- C$_7$Mo$_2$Si$_2$Ti$_3$ [R3m, No. 160], -0.75% equibiaxial strain in (0001): DFT-PBEsol wavenumber of the lowest-lying optical phonon at the Brillouin zone centre (negative if imaginary) 30.66 cm-1
- PdSe2Br2Cl4 [P-1], at 2 GPa: HSE06+D3 (remark: doubtful: it relaxed to a cell whose proportions differ from the given one's by over 8%) calculated minimum direct energy gap 2.900 eV